{"formula": "Zn3Cd2S4Se", "sg": "Imm2", "xc": "DFT-r2SCAN", "unit-cell volume (20 atoms) [Å³]": 447.3}
{"formula": "germanium disulfide", "sg": "P3221", "xc": "DFT (LDA)", "conventional cell volume (Z = 3) [Å³]": 193.6}
{"formula": "Cd2Si2AsP3", "sg": "C2", "xc": "DFT-HSE06", "cell volume [Å³]": 350.2, "number of formula units Z": 2}
{"formula": "Al2GaBP4", "sg": "Pmm2", "xc": "DFT-HSE06", "unit cell volume (8 atoms) [Å³]": 143.7}
{"formula": "Ca2CoTeO6", "sg": "P21/c", "xc": "r2SCAN+rVV10", "unit-cell volume [Å³]": 232.5, "number of formula units Z": 2, "volume per atom [Å³]": 11.62}
{"formula": "LaCu2Ga5", "sg": "Immm", "xc": "DFT-r2SCAN", "unit cell volume [Å³]": 280.0, "number of atoms in the cell": 16}
{"formula": "GaSCl", "sg": "P21/m", "xc": "PET-MAD-S 1.6+D3(BJ) (machine-learned potential)", "conventional cell volume (Z = 2) [Å³]": 143.6}
{"formula": "BaMnP2O8", "sg": "C2/m", "xc": "r2SCAN+U", "volume of the unit cell [Å³]": 313.7, "number of formula units Z": 2, "volume per atom [Å³]": 13.07}